Within r2SCAN, LaPd4P2 (P42/mnm) is found to have a density of states at the Fermi energy of 0.81 per eV per atom.

C5H9N2NaO6 (P-1, triclinic) was studied in r2SCAN+rVV10, where its average partial charge on sodium by Bader partitioning equals 0.90 e, its average partial charge on carbon by Bader partitioning equals 0.44 e, its average partial charge on oxygen by Bader partitioning equals -1.02 e, its average partial charge on nitrogen by Bader partitioning equals -0.52 e and its average partial charge on hydrogen by Bader partitioning equals 0.45 e.

The neutral Hg vacancy in ordered Hg0.25Cd0.75Te (P-43m, cubic) (μ_Hg at the Hg-rich limit) was studied in r2SCAN+rVV10, where its unrelaxed defect formation energy equals 2.32 eV and its net moment change equals 0.0 μB.

Sc6SnTe5 (C2/m, monoclinic) was studied in r2SCAN+rVV10, where its density of states at the Fermi energy equals 0.58 per eV per atom.

MgRh2Sc4Zn (R-3m, rhombohedral) was studied in r2SCAN, where its maximum ρλ over the transport axes equals 16.1 ×10⁻¹⁶ Ω m².

the Au2Er5Sb (101) surface (I4/mcm, tetragonal) (a half layer of Er termination above Er and Au) was studied in r2SCAN, where its work function equals 2.93 eV.

La4Ge2I3 (P-3m1) was studied in r2SCAN, where its electron–phonon coupling constant times mean square phonon energy equals 45.7 meV² and its ω_log (r2SCAN) equals 10.7 meV.

Within MACE-MPA-0 (machine-learned potential), the neutral As vacancy in AsAuCs2 (Cmcm, orthorhombic) (pure-element reservoirs, 32-atom supercell) (remark: doubtful: it relaxed to a cell whose proportions differ from the given one's by over 8%) is found to have an E_form of 1.98 eV.